DFT results

[DFT (PBEsol)] C₂NbSi (P3m1): unit cell volume (Z = 2) = 97.16 Å³, volume per atom = 12.14 Å³
[r2SCAN meta-GGA] Pd4Ga3Ge (R3): unit cell volume (hexagonal axes, Z = 3) = 357.8 Å³
[MACE-MPA-0 (machine-learned potential)] La₃N₄Y (Pm-3m): unit cell volume (8 atoms) = 142.4 Å³
[vdW-DF2] FeGeIr₂ (Fm-3m): unit cell volume = 246.4 Å³, number of formula units Z = 4
[r2SCAN+rVV10] Br₃ClCs₄ (Cmmm): unit cell volume = 730.9 Å³, number of atoms in the cell = 16
[r2SCAN0] Al₇O₂₄RhY₈ (P-1): unit cell volume (40 atoms) = 407.2 Å³, volume per atom = 10.18 Å³
[r2SCAN meta-GGA] BaK₂O₇Sb₂ (I4/mmm): unit cell volume = 352.3 Å³, number of atoms in the cell = 24
[DFT (PBEsol)] Al₂AsIn₂P₃ (P-4m2): unit cell volume = 186.8 Å³, number of formula units Z = 1, volume per atom = 23.35 Å³